Calculated properties

r2SCAN meta-GGA gives Ni3Sn in I4/mmm (-1% biaxial strain in the (110) plane) a unit-cell parameter a of 3.775 Å, a c of 6.990 Å, a ρ of 9.833 g cm⁻³, an average nearest-neighbour interatomic distance of 2.572 Å, a min. Sn–1NN distance of 2.572 Å and a longest center-to-vertex distance in the Sn coordination polyhedron of 2.697 Å.

HSE06+SOC predicts that LaMg3As3 in P6_3/mmc has an intrinsic a-axis thermopower at 600 K of -674 μV K⁻¹ and an intrinsic a-axis thermopower at 900 K of -480 μV K⁻¹.

DFT (PBEsol) gives AgZn2GaO4 in I-42m a lowest Γ-point phonon frequency excluding acoustic modes (imaginary reported as negative) of 55.73 cm-1.

r2SCAN with HSE06's shift predicts that amorphous Hf42Al34Ta24 oxide (remark: a learned potential made the glass) has a calculated Tauc band gap of 4.952 eV and a n at 633 nm of 1.992.

r2SCAN+rVV10 predicts that Bi3SbPo2Te4 in R-3m has an atomic volume of 35.2 Å3/atom.

r2SCAN meta-GGA predicts that RbZn4As3 in P4/mmm has a number of 4p electrons per rubidium atom in filled states of 6.0, a barycentre of the filled part of the Rb 4p band referenced to the valence band edge Ev of -12.04 eV, a number of 3d electrons per zinc atom in filled states of 10, a barycentre of the filled part of the Zn 3d band referenced to the valence band edge Ev of -7.52 eV, a number of 4s electrons per arsenic atom in filled states of 1.8 and a barycentre of the filled part of the As 4s band referenced to the valence band edge Ev of -10.88 eV.

r2SCAN on a learned potential's paths predicts that Cu migration by the vacancy mechanism in Cu3AsSe4 in I-42m (path: the easiest) has a migration energy of 0.74 eV.

r2SCAN meta-GGA gives Y3Sc5S8 in R-3m (remark: metallic, and in good metals electrons carry most of the heat) a Pugh's ductility index (B/G) of 1.94, a longitudinal acoustic velocity of 6.51 km s⁻¹, a transverse elastic wave velocity vt of 3.60 km s⁻¹, a vm of 4.01 km s⁻¹, a Debye temperature (ΘD) of 448 K and a minimum lattice thermal conductivity of 1.1 W m-1 K-1.